DFT results

HSE06+D3 gives HoSeBr (Pmmn) an E_form of -2.13 eV/atom.